Calculated properties

DFT-r2SCAN gives the (001) surface of La2Ni4SnSb3 (P-4m2) (ending in La over Sb) a work function of 2.16 eV.
r2SCAN+D3(BJ) gives the neutral Li(i) defect in AlBr4 (P-1, #2) (30-atom cell) a theoretical widest gap near the Fermi level of 1.237 eV and a theoretical gap between filled and empty levels of 1.126 eV.
r2SCAN+U predicts that CrPaTiO6 (P-31c, #163) has an energy above hull of 219 meV/atom, a density of 6.81 g/cm³ and a formation energy with spin-orbit coupling of -3.097 eV/atom.
PET-MAD-S 1.6 (machine-learned potential) predicts that CaWS4 (I41/a, #88) has a bulk modulus of 44 GPa.